DFT results

At the HSE06 level, In<sub>6</sub>MoO<sub>12</sub>(0001) (R-3) (top layer 3 O, then 3 O and 3 In, from the bulk band edges) shows a CBM depth below vacuum of 4.3 eV.